BaTi8O16 in I-4 was studied in r2SCAN+U, where its me* (DOS) equals 10 m_0, its effective DOS Nc (T = 300 K) equals 8.4e+20 cm^-3, its energy separation to the next conduction band of the same spin equals 0.00 eV, its density of states effective mass of holes equals 14 m_0, its effective density of states at the valence band edge at 300 K equals 1.4e+21 cm^-3 and its energy separation to the next valence band of the same spin equals 0.02 eV.

CsPdTc2O8 in C2/m was studied in r²SCAN, where its me* (DOS) equals 2.6 m_0, its effective DOS Nc (T = 300 K) equals 1e+20 cm^-3, its energy separation to the next conduction band of the same spin equals 0.69 eV, its separation between Ec↑ and Ec↓ equals 0.59 eV, its effective mass of holes equals 3.0 m_0 and its density of states effective mass of holes equals 5.3 m_0.

PbSb2Te4 in R-3m was studied in r2SCAN+rVV10, where its me* (DOS) equals 0.24 m_0, its effective DOS Nc (T = 300 K) equals 2.9e+18 cm^-3, its energy offset of the second conduction band from the first equals 0.18 eV, its effective mass of holes equals 0.18 m_0, its density of states effective mass of holes equals 0.18 m_0 and its effective density of states at the valence band edge at 300 K equals 2e+18 cm^-3.

Within r²SCAN, CsRb2K2ReO6 in C2/m is found to have a me* (DOS) of 2.1 m_0, an effective DOS Nc (T = 300 K) of 7.8e+19 cm^-3, an energy offset of the second conduction band from the first of 0.24 eV, an effective mass of holes of 6.2 m_0, a density of states effective mass of holes of 16 m_0 and an effective density of states at the valence band edge at 300 K of 1.6e+21 cm^-3.

Within r2SCAN+U, CoPdP2O7 in C2 is found to have a me* (DOS) of 7.5 m_0, an effective DOS Nc (T = 300 K) of 5.1e+20 cm^-3, an energy separation to the next conduction band of the same spin of 0.36 eV, an effective mass of holes of 10 m_0, a density of states effective mass of holes of 11 m_0 and an effective density of states at the valence band edge at 300 K of 8.7e+20 cm^-3.

Within r2SCAN+rVV10, Ca[B(OH)4]2·2H2O in P2/c is found to have a me* (DOS) of 0.55 m_0, an effective DOS Nc (T = 300 K) of 1e+19 cm^-3, an energy offset of the second conduction band from the first of 2.01 eV, an effective mass of holes of 4.5 m_0, a density of states effective mass of holes of 5.1 m_0 and an effective density of states at the valence band edge at 300 K of 2.9e+20 cm^-3.

beta-Sn2P2O7 in P-1 was studied in r²SCAN, where its me* (DOS) equals 1.7 m_0, its effective DOS Nc (T = 300 K) equals 5.5e+19 cm^-3, its energy offset of the second conduction band from the first equals 0.01 eV, its effective mass of holes equals 2.0 m_0, its density of states effective mass of holes equals 2.0 m_0 and its effective density of states at the valence band edge at 300 K equals 7.3e+19 cm^-3.

Within r2SCAN+U, Mn3SnO6 in Pc is found to have a me* (DOS) of 2.1 m_0, an effective DOS Nc (T = 300 K) of 7.9e+19 cm^-3, an energy separation to the next conduction band of the same spin of 0.53 eV, an effective mass of holes of 6.0 m_0, a density of states effective mass of holes of 7.6 m_0 and an effective density of states at the valence band edge at 300 K of 5.3e+20 cm^-3.

Within r²SCAN, SnB4O7 in Pmn21 is found to have a me* (DOS) of 0.67 m_0, an effective DOS Nc (T = 300 K) of 1.4e+19 cm^-3, an energy offset of the second conduction band from the first of 0.80 eV, an effective mass of holes of 1.7 m_0, a density of states effective mass of holes of 1.7 m_0 and an effective density of states at the valence band edge at 300 K of 5.5e+19 cm^-3.

Within r2SCAN+rVV10, Rb2AgLuI6 in Fm-3m is found to have a me* (DOS) of 0.26 m_0, an effective DOS Nc (T = 300 K) of 3.3e+18 cm^-3, an energy offset of the second conduction band from the first of 0.88 eV, an effective mass of holes of 0.68 m_0, a density of states effective mass of holes of 5.2 m_0 and an effective density of states at the valence band edge at 300 K of 3e+20 cm^-3.

Cu2SiS3 in Fdd2 was studied in r²SCAN, where its me* (DOS) equals 0.31 m_0, its effective DOS Nc (T = 300 K) equals 4.3e+18 cm^-3, its energy offset of the second conduction band from the first equals 0.30 eV, its effective mass of holes equals 1.1 m_0, its density of states effective mass of holes equals 1.0 m_0 and its effective density of states at the valence band edge at 300 K equals 2.6e+19 cm^-3.

CdInICl2 in P21/m was studied in r2SCAN+rVV10, where its me* (DOS) equals 1.6 m_0, its effective DOS Nc (T = 300 K) equals 4.9e+19 cm^-3, its energy offset of the second conduction band from the first equals 0.35 eV, its effective mass of holes equals 1.3 m_0, its density of states effective mass of holes equals 2.1 m_0 and its effective density of states at the valence band edge at 300 K equals 7.4e+19 cm^-3.

Within r²SCAN, Na3As-type Na3P is found to have a me* (DOS) of 0.15 m_0, an effective DOS Nc (T = 300 K) of 1.4e+18 cm^-3, an energy offset of the second conduction band from the first of 2.09 eV, an effective mass of holes of 2.1 m_0, a density of states effective mass of holes of 4.5 m_0 and an effective density of states at the valence band edge at 300 K of 2.4e+20 cm^-3.

Fr2NpBr6 in Fm-3m was studied in r2SCAN+rVV10, where its me* (DOS) equals 11 m_0, its effective DOS Nc (T = 300 K) equals 9.8e+20 cm^-3, its energy separation to the next conduction band of the same spin equals 0.00 eV, its effective mass of holes equals 17 m_0, its density of states effective mass of holes equals 13 m_0 and its effective density of states at the valence band edge at 300 K equals 1.2e+21 cm^-3.

Within r²SCAN, SrGe(AsO4)2 in C2/m is found to have a me* (DOS) of 0.46 m_0, an effective DOS Nc (T = 300 K) of 8e+18 cm^-3, an energy offset of the second conduction band from the first of 2.11 eV, an effective mass of holes of 2.2 m_0, a density of states effective mass of holes of 3.6 m_0 and an effective density of states at the valence band edge at 300 K of 1.7e+20 cm^-3.

C4H4Li2O6 in C2 was studied in r2SCAN+rVV10, where its me* (DOS) equals 5.5 m_0, its effective DOS Nc (T = 300 K) equals 3.2e+20 cm^-3, its energy offset of the second conduction band from the first equals 0.01 eV, its effective mass of holes equals 3.6 m_0, its density of states effective mass of holes equals 6.7 m_0 and its effective density of states at the valence band edge at 300 K equals 4.3e+20 cm^-3.

Cs3LaDy2Se6 in C2/m was studied in r2SCAN+rVV10, where its me* (DOS) equals 1.2 m_0, its effective DOS Nc (T = 300 K) equals 3.3e+19 cm^-3, its energy offset of the second conduction band from the first equals 0.45 eV, its effective mass of holes equals 0.92 m_0, its density of states effective mass of holes equals 1.7 m_0 and its effective density of states at the valence band edge at 300 K equals 5.4e+19 cm^-3.

Cu2ZnHfS4 in I-42m was studied in r²SCAN, where its me* (DOS) equals 2.0 m_0, its effective DOS Nc (T = 300 K) equals 7e+19 cm^-3, its energy offset of the second conduction band from the first equals 0.28 eV, its effective mass of holes equals 3.2 m_0, its density of states effective mass of holes equals 8.4 m_0 and its effective density of states at the valence band edge at 300 K equals 6.1e+20 cm^-3.

Within r2SCAN+rVV10, C13H13ClFNO6 in P21 is found to have a me* (DOS) of 26 m_0, an effective DOS Nc (T = 300 K) of 3.3e+21 cm^-3, an energy offset of the second conduction band from the first of 0.00 eV, an effective mass of holes of 14 m_0, a density of states effective mass of holes of 11 m_0 and an effective density of states at the valence band edge at 300 K of 8.6e+20 cm^-3.

Within r²SCAN, BaY2O4 in Fd-3m is found to have a me* (DOS) of 0.48 m_0, an effective DOS Nc (T = 300 K) of 8.4e+18 cm^-3, an energy offset of the second conduction band from the first of 0.44 eV, an effective mass of holes of 1.6 m_0, a density of states effective mass of holes of 5.2 m_0 and an effective density of states at the valence band edge at 300 K of 3e+20 cm^-3.

Tb2O2Se in P-3m1 was studied in r²SCAN, where its me* (DOS) equals 0.99 m_0, its effective DOS Nc (T = 300 K) equals 2.5e+19 cm^-3, its energy offset of the second conduction band from the first equals 2.15 eV, its effective mass of holes equals 0.79 m_0, its density of states effective mass of holes equals 1.9 m_0 and its effective density of states at the valence band edge at 300 K equals 6.8e+19 cm^-3.

GeV3O9 in Cc was studied in r2SCAN+U, where its me* (DOS) equals 1.1 m_0, its effective DOS Nc (T = 300 K) equals 3e+19 cm^-3, its energy separation to the next conduction band of the same spin equals 0.21 eV, its separation between Ec↑ and Ec↓ equals 0.28 eV, its effective mass of holes equals 4.3 m_0 and its density of states effective mass of holes equals 4.6 m_0.

Rb8H3Cl4F in R-3m was studied in r2SCAN+rVV10, where its me* (DOS) equals 0.59 m_0, its effective DOS Nc (T = 300 K) equals 1.1e+19 cm^-3, its energy offset of the second conduction band from the first equals 0.33 eV, its effective mass of holes equals 20 m_0, its density of states effective mass of holes equals 15 m_0 and its effective density of states at the valence band edge at 300 K equals 1.5e+21 cm^-3.

Tl2Y2Te3S in P3m1 was studied in r2SCAN+rVV10, where its me* (DOS) equals 2.9 m_0, its effective DOS Nc (T = 300 K) equals 1.3e+20 cm^-3, its energy offset of the second conduction band from the first equals 0.13 eV, its effective mass of holes equals 0.28 m_0, its density of states effective mass of holes equals 0.29 m_0 and its effective density of states at the valence band edge at 300 K equals 3.9e+18 cm^-3.